Simulation summary

Compound  Space group  Case  Functional  Result
TaNbCN  P-3m1  on the lattice of TaMoCN  DFT (PBEsol)  D(E) averaged from about 0.2 eV below to about 0.2 eV above EF 0.493 states/eV per atom
tetragonal CdBeSe2  #115  -  r2SCAN shifted to the HSE06 gap  static refractive index n(0) 2.44; optical permittivity ε_opt 5.96; optical constant n at 589 nm 2.60; double refraction at long wavelengths 0.081; birefringence (λ = 589 nm) 0.070; direct absorption onset at α = 1 μm⁻¹ 2.52 eV
monoclinic cobalt disilicide (CoSi2)  #12  -  HSE06 hybrid DFT  calculated electronic band gap 0.00 eV
hexagonal ZrNb2Fe5  #186  -  r2SCAN meta-GGA  shear modulus μ 78 GPa; elastic modulus (E) 199 GPa